Zr₃Sn₂ in P4/mbm, (100) surface plane | r²SCAN | γ_surf 1.57 J/m^2
anti-CdCl2-type Cs₂O, Ba substituting for Cs (Ba_{Cs}) | r2SCAN+rVV10 with HSE06 band edges (remark: further charges may be stable) | (1+/0) thermodynamic transition level above the valence band edge 2.06 eV
Ru₂PtGa₄ in I4/mmm | r²SCAN | electronic DOS in a window of about ±0.4 eV centered on the Fermi energy 0.379 states/eV per atom
TlCa₂PuBr₈ in P2/m | r2SCAN+rVV10 | magnetic moment per atom 0.42 μ_B/atom
RbCd₂Cl₅ in Cmcm | r2SCAN+rVV10 | calculated band gap 3.45 eV
MnInAl₂ in I4/mmm | LDA | electronic DOS in a window of about ±0.2 eV centered on the Fermi energy 0.462 states/eV per atom | average electron speed at the Fermi level 3.191 10⁵ m/s | spin polarisation near the Fermi level 26.73 % | largest local spin magnetic moment μ_spin 1.913 μ_B
SrMgAuZn2 in Imm2 | r²SCAN | C_abs/V of a small sphere in water (400–700 nm) 25 μm²/μm³ | C_abs/V of a small sphere in water (700–1350 nm) 3.7 μm²/μm³
In₆GaP₃As₄ in R3m | SCAN+rVV10 | mean atomic volume 26.1 Å³ per atom